Calculated properties

MACE-MPA-0 (machine-learned potential) run on PdAgSn2 (P-3m1) finished: lowest optical phonon at the zone centre (negative if imaginary) = 69.24 cm⁻¹
PET-OMAD-S (machine-learned potential) run on Ta2RuV2N5 (P3m1) finished: lowest optical phonon at the zone centre (negative if imaginary) = -194.0 cm⁻¹
r²SCAN run on MgPd5 (Cmmm), at 1.5 GPa finished: lowest optical phonon at the zone centre (negative if imaginary) = 118.1 cm⁻¹
GAM run on Ca2BiIO6 (#146) finished: lowest optical phonon at the zone centre (negative if imaginary) = 93.42 cm⁻¹, mean electronic relative permittivity = 4.681, long-wavelength refractive index (mean over directions) = 2.164